RhAsSe in Pca2_1; DFT (PBEsol); cell volume V (12 atoms): 207.6 Å³
La2RhSi2 in C2/m; r2SCAN meta-GGA; volume of the unit cell (Z = 4): 459.2 Å³; volume per atom: 22.96 Å³
Li3UO4 in I4/mmm; r2SCAN+U; unit cell volume (Z = 2): 167.4 Å³
LaPtPdIn in P6_3mc; PET-OMAD-S (machine-learned potential); unit-cell volume: 172.9 Å³; number of atoms in the cell: 8
ordered Mg0.8Zn0.2S in C2/m; PET-MAD-S 1.6 (machine-learned potential); volume of the unit cell (20 atoms): 347.7 Å³; volume per atom: 17.39 Å³
Na3V2O5 in P-1; r2SCAN meta-GGA; cell volume V (Z = 2): 214.4 Å³; volume per atom: 10.72 Å³
Ba2Ag3Ga in Pmm2; r2SCAN+SOC; volume of the unit cell: 175.6 Å³; number of formula units Z: 1
Sn3N4 in R-3m; r2SCAN meta-GGA; volume of the unit cell (hexagonal axes): 276.1 Å³; number of formula units Z: 3
TiPdAuAl in F-43m; r2SCAN meta-GGA; unit cell volume (16 atoms): 251.4 Å³
ordered Ga0.5Al0.25In0.25As0.75Sb0.25 in Cm; DFT-LDA; unit cell volume (16 atoms): 397.6 Å³
SiTeS in C2; DFT-LDA; cell volume (12 atoms): 333.8 Å³
Al2TaBiO8 in P2; DFT (PBE); volume of the unit cell: 130.3 Å³; number of formula units Z: 1
Cu2Hg2SiSe5 in Cc; r2SCAN+rVV10; cell volume V: 937.2 Å³; number of formula units Z: 4
Sr6Ni2O9 in I4/m; r2SCAN+U; volume of the conventional unit cell: 519.2 Å³; number of formula units Z: 2
Sr3In2SnGe in Imm2; BLYP; unit cell volume (Z = 2): 487.0 Å³
Ca3AsSb in Pm-3m; rSCAN; unit cell volume (Z = 1): 164.3 Å³
Sc2MnNi3 in P63/mmc; DFT (PBEsol); cell volume V (Z = 2): 163.0 Å³
Na4MgCd in I422; WC; cell volume V: 368.0 Å³; number of atoms in the cell: 12
rocksalt PbTe in Fm-3m; WC; volume of the conventional unit cell (Z = 4): 265.9 Å³
Ca4P6N12Te in I-43m; r2SCAN meta-GGA; unit cell volume (Z = 2): 673.9 Å³; volume per atom: 14.65 Å³
LaRe2B2 in Fddd; r2SCAN meta-GGA; volume of the conventional unit cell: 631.6 Å³; number of atoms in the cell: 40
BaRh2SnAs in I4mm; r2SCAN meta-GGA; cell volume: 234.3 Å³; number of atoms in the cell: 10; volume per atom: 23.43 Å³
Ag2CrO2(PO4) in C2/m; r2SCAN+U; volume of the conventional unit cell (40 atoms): 488.0 Å³
CoTi3 in P4/mmm; EAM (force field); unit cell volume (4 atoms): 63.98 Å³